DFT results

With DFT (PBEsol), we obtain for AlCa2Ba (space group #123) a cell volume V (Z = 1) of 143.9 Å³. Calculations on SnGe3Si8 (space group #156) with DFT (PBEsol) yield a cell volume V of 260.5 Å³ and a number of atoms in the cell of 12. Calculations on SnCuLa2S5 (space group #36) with r2SCAN meta-GGA yield a volume of the unit cell (Z = 4) of 790.9 Å³ and a volume per atom of 21.97 Å³. Calculations on ordered GaSe0.75S0.25 (space group #6) with DFT-LDA yield a cell volume (8 atoms) of 181.5 Å³ and a volume per atom of 22.69 Å³. Calculations on HgPdGd (space group #189) with r2SCAN meta-GGA yield a unit cell volume (9 atoms) of 196.5 Å³. With rev-vdW-DF2, we obtain for Mg2LiSbP (space group #71) a conventional cell volume (Z = 4) of 461.6 Å³. With HSE06 hybrid DFT, we obtain for Ca2Cs2H2Cl3F (space group #67) a unit-cell volume of 1042 Å³ and a number of atoms in the cell of 40. Calculations on Al5GaN4P2 (space group #156) with DFT (PBEsol) yield a unit-cell volume of 159.5 Å³, a number of formula units Z of 1 and a volume per atom of 13.30 Å³. Calculations on Mg2BaAs2 (space group #139) with PET-OMat-S (machine-learned potential) yield a unit-cell volume of 263.6 Å³ and a number of atoms in the cell of 10. Calculations on Mn2TmO5 (space group #55) with r²SCAN+U yield a cell volume V of 341.1 Å³, a number of formula units Z of 4 and a volume per atom of 10.66 Å³. With HSE06 hybrid DFT, we obtain for AgAuCl6 (space group #149) a conventional cell volume of 199.4 Å³ and a number of formula units Z of 1. Calculations on PmPr2Tl3S6 (space group #12) with r²SCAN+rVV10 yield a cell volume V (24 atoms) of 667.4 Å³. With r2SCAN meta-GGA, we obtain for AgAlCl4 (space group I-4) a unit-cell volume of 338.3 Å³ and a number of atoms in the cell of 12. With HISS, we obtain for Hf4Zr4C4N (space group C2/m) a unit-cell volume of 396.5 Å³ and a number of atoms in the cell of 26. With DFT (PBEsol), we obtain for Cu2Hg (space group #164) a conventional cell volume (Z = 1) of 43.64 Å³. Calculations on Mg4GaPb (space group P4/mmm) with MS-PBEl yield a volume of the unit cell of 150.7 Å³, a number of formula units Z of 1 and a volume per atom of 25.11 Å³. Calculations on D03-type GaV3 with r2SCAN meta-GGA yield a unit cell volume (Z = 4) of 223.2 Å³. With r2SCAN meta-GGA, we obtain for Sn5TiO3 (space group #4) a unit-cell volume of 434.5 Å³ and a number of atoms in the cell of 18. With PET-MAD-S 1.6 (machine-learned potential), we obtain for Al4C2Si (space group #160) (remark: doubtful: it relaxed to a cell whose proportions differ from the given one's by over 8%) a conventional cell volume (hexagonal axes, Z = 3) of 287.6 Å³. With BEEF-vdW, we obtain for Sn4Ag (space group #68) a cell volume of 549.9 Å³, a number of atoms in the cell of 20 and a volume per atom of 27.49 Å³. With r2SCAN meta-GGA, we obtain for RhB (space group #187) a unit cell volume (Z = 1) of 20.76 Å³ and a volume per atom of 10.38 Å³. With DFT (PBEsol), we obtain for CdPbSe2 (space group #8) a volume of the unit cell (Z = 8) of 1001 Å³ and a volume per atom of 31.27 Å³. With rev-vdW-DF2, we obtain for O2ClF (space group #9) (remark: doubtful: two programs disagree under rev-vdW-DF2) a volume of the conventional unit cell (Z = 4) of 251.9 Å³. Calculations on Mg4Co2Fe (space group #139) with MACE-MPA-0 (machine-learned potential) yield a unit-cell volume of 232.1 Å³ and a number of formula units Z of 2. Calculations on ThNI (space group #166) with r²SCAN+rVV10 yield a unit-cell volume (hexagonal axes) of 473.0 Å³ and a number of formula units Z of 6. Calculations on Ag3Pd (space group #58) with EAM (force field) yield a unit cell volume (8 atoms) of 131.2 Å³. With r2SCAN meta-GGA, we obtain for Ba8Cu3Nb5O24 (space group Amm2) a unit cell volume (80 atoms) of 1104 Å³ and a volume per atom of 13.80 Å³. With DFT (PBEsol), we obtain for Sn5Au6 (space group #15) a cell volume V of 971.3 Å³ and a number of formula units Z of 4. With r2SCAN meta-GGA, we obtain for BiSbTe3 (space group Immm) a unit cell volume (20 atoms) of 662.6 Å³ and a volume per atom of 33.13 Å³. Calculations on WC-type ZrSe (space group P-6m2) with r2SCAN meta-GGA yield a cell volume (Z = 1) of 40.25 Å³ and a volume per atom of 20.13 Å³. With r²SCAN0, we obtain for ordered KBr0.5I0.5 (space group #123) a unit cell volume of 161.4 Å³ and a number of atoms in the cell of 4. Calculations on Al2In4B2Sb3As5 (space group #38) with DFT-LDA yield a unit-cell volume (Z = 2) of 766.2 Å³ and a volume per atom of 23.94 Å³.